Crystal & Symmetry & Case & Theory & Remark & Magnetic moment [μB/atom] \\
\hline
CaLa$_{2}$RuO$_{6}$ & P2$_{1}$/c, monoclinic & - & r2SCAN meta-GGA & - & 0.20 \\
Cu$_{4}$MnS$_{4}$ & I-42m, tetragonal & - & r2SCAN meta-GGA & - & 0.33 \\
GdYScSbO$_{7}$ & Imma, orthorhombic & - & r2SCAN meta-GGA & - & 0.00 \\
B2 TiAu & - & 7.5 GPa & HSE06 hybrid DFT & doubtful & 0.65 \\
La3CoO & Pm-3m & - & MVS & - & 0.29 \\
SnV2O5 & Pmmn & - & r2SCAN+U+rVV10 & - & 0.00 \\
Na$_{4}$NiRhO$_{6}$ & C2, monoclinic & - & r2SCAN+U & - & 0.08 \\
V$_{2}$Zr$_{2}$Se$_{7}$Te & Pm, monoclinic & - & r2SCAN+D3(BJ) & - & 0.20 \\
Co$_{2}$Ag$_{2}$Ir$_{3}$ & Cm, monoclinic & - & DFT (PBEsol) & - & 0.57 \\
Ba3CeRuO6 & R-3c & - & r2SCAN meta-GGA & - & 0.00 \\
VSSe & P3m1, trigonal & lattice fixed to that of HfSSe & MS-B86bl & - & 0.36 \\
Ba7Al4Ge9 & Fmm2 & - & r2SCAN meta-GGA & - & 0.00 \\
V$_{3}$(P$_{2}$O$_{7}$)$_{2}$ & P2$_{1}$/c, monoclinic & - & r2SCAN+U & - & 0.00 \\
NaPtTeO6 & P-31c & - & r2SCAN meta-GGA & - & 0.11 \\
Li$_{2}$CrHf$_{2}$S$_{6}$ & C2/m, monoclinic & - & r2SCAN meta-GGA & - & 0.00 \\
TaNi$_{2}$Cu & I4/mmm, tetragonal & - & r2SCAN meta-GGA & - & 0.00 \\
MnAu$_{4}$Zn$_{3}$ & P4/mmm, tetragonal & - & WC & not the ground state & 0.52 \\
Ta2CrS6 & P-31m & - & HSE06+D3(BJ) & - & 0.22 \\
MgGe & Pnma, orthorhombic & - & r2SCAN meta-GGA & - & 0.00 \\
Li2Nb5C3 & R-3m & - & r2SCAN+rVV10 & - & 0.00 \\
V16Fe32Al15Si & Im-3m & - & r2SCAN meta-GGA & - & 0.00 \\
Fe$_{5}$Pt$_{4}$Pd & Pmmm, orthorhombic & 12 GPa & r2SCAN meta-GGA & - & 1.77 \\
Mn$_{2}$Cl$_{2}$BrI & R3m, rhombohedral & +1% [0001] uniaxial strain & rev-vdW-DF2 & - & 1.67 \\
Rb2PaI4Br2 & C2/m & - & r2SCAN+rVV10 & - & 0.00 \\
Tl$_{2}$U$_{2}$SnTe$_{6}$ & C2/m, monoclinic & - & r2SCAN+rVV10 & - & 0.36 \\
Cu2BeBS4 & I-42m & - & r2SCAN meta-GGA & - & 0.00 \\
perovskite calcium metaplumbate & - & - & r2SCAN meta-GGA & - & 0.00 \\
SiOF$_{2}$ & Ama2, orthorhombic & - & r2SCAN meta-GGA & - & 0.00 \\
RbNaMnH$_{6}$ & F-43m, cubic & - & DFT (PBEsol) & - & 0.33 \\
Mn$_{3}$AsCl$_{2}$Br & Pm, monoclinic & - & DFT-LDA & - & 2.05 \\
TiIrF$_{5}$ & Cmmm, orthorhombic & - & r2SCAN+U & - & 0.00 \\
PtNi$_{4}$ & I4/m, tetragonal & biaxial ε$_{∥}$ = +1.6%, (001) plane & DFT (PBEsol) & - & 0.57 \\